Calculated properties

Gd3ScO6 [R-3], temperature: 300; Boltzmann equation in PET-OMat, on a structure that the potential relaxed and DFT didn't (remark: without scattering by spins); lattice thermal conductivity along b at 300 K by the Boltzmann equation in a learned potential: 7.70 W/(m K); lattice thermal conductivity along c at 300 K by the Boltzmann equation in a learned potential: 6.92 W/(m K)